compound & symmetry & theory & largest longitudinal e [C/m²] & largest longitudinal d [pC/N] & largest shear d [pC/N] & size of hydrostatic d [pC/N] & largest longitudinal g [mV m/N] & largest thickness coupling k2 [%] \\
\hline
tetragonal CdP2 & I4122 & r2SCAN & 0.00 & 0.0 & 6.4 & 0.0 & 0.0 & 0.0 \\